Calculations on B5N4Sb (No. 82) with DFT-PBEsol yield a heat capacity at 300 K under constant pressure of 128.1 J/(mol K), a S(298.15 K) of 79.31 J/(mol K), an orientationally averaged refractive index in the long-wavelength limit of 2.713 and a birefringence (ne − no) of -0.089.

Calculations on Ba6P2NS (P21/c) with r²SCAN+rVV10 yield an energy above hull (E_hull) of 84 meV per atom, a cohesive energy (E_coh) of 4.08 eV/atom, a DOS(EF) of 0.27 per eV per atom, an unenhanced Sommerfeld coefficient γ of 6.5 mJ/(mol K²) and a density ρ of 4.66 g/cm³.

Calculations on MgTi2MnRh2Al2 (No. 115) with DFT-r2SCAN yield an energy above hull (E_hull) of 54 meV per atom, a cohesive energy (E_coh) of 4.67 eV/atom, a DOS(EF) of 0.26 per eV per atom, an unenhanced Sommerfeld coefficient γ of 4.96 mJ/(mol K²) and a density ρ of 6.10 g/cm³.

Calculations on NbAl3CN3 (P3m1) with PBEsol+DMFT yield an electronic specific heat coefficient of 5.048 mJ/(mol K²).

With DFT-r2SCAN, we obtain for CaRh2Sn2 (No. 139) an energy above hull (E_hull) of 21 meV per atom, a cohesive energy (E_coh) of 4.53 eV/atom, a DOS(EF) of 0.34 per eV per atom, an unenhanced Sommerfeld coefficient γ of 3.95 mJ/(mol K²), a density ρ of 7.40 g/cm³ and a heat of formation with spin-orbit effects included of -0.634 eV/atom.

With DFT-r2SCAN, we obtain for MgMn2Pd3 (No. 10) an energy above hull (E_hull) of 20 meV per atom, a cohesive energy (E_coh) of 3.99 eV/atom, a DOS(EF) of 0.19 per eV per atom, an unenhanced Sommerfeld coefficient γ of 2.64 mJ/(mol K²) and a density ρ of 8.34 g/cm³.

Calculations on Y3ScRh (No. 12) with DFT-r2SCAN yield an energy above hull (E_hull) of 73 meV per atom, a cohesive energy (E_coh) of 4.73 eV/atom, a DOS(EF) of 1.01 per eV per atom, an unenhanced Sommerfeld coefficient γ of 11.90 mJ/(mol K²) and a density ρ of 4.86 g/cm³.

With DFT-r2SCAN, we obtain for Sc8CuAg2 (C2/m) an energy above hull (E_hull) of 40 meV per atom, a cohesive energy (E_coh) of 3.93 eV/atom, a DOS(EF) of 0.73 per eV per atom, an unenhanced Sommerfeld coefficient γ of 18.9 mJ/(mol K²) and a density ρ of 4.45 g/cm³.